| formula | symmetry | system | method | remark | result |
|---|---|---|---|---|---|
| hexagonal CaP(10$\bar{1}$0) grown on tetragonal Sr$_3$Ti$_2$O$_7$(001) | - | - | r2SCAN+rVV10 | - | interfacial work of separation 0.869 J/m2; d$_{min}$ (film–substrate) 2.31 Å; dipole potential step across the interface 1.68 eV |
| C$_6$H$_8$Ag$_2$N$_4$O$_6$S | P$\bar{1}$, #2 | (11$\bar{1}$)-oriented surface, H (out of HO$_2$) termination above CNO, 2 H, 2 O (out of HO$_2$) and AgH, from the bulk band edges | HSE06 | - | conduction band minimum below the vacuum level 4.2 eV |
| Ga$_6$AuLa | P4/mmm, #123 | - | PET-OMAD-S (machine-learned potential) | - | bulk modulus K 73 GPa |
| hexagonal Lu(10$\bar{1}$0)/cubic ZnS(100) stack | - | - | r2SCAN+rVV10 with HSE06 band edges | this method failed a lab check: a barrier's change between two metals on one substrate | electron Schottky barrier 1.39 eV; hole Schottky barrier 2.02 eV |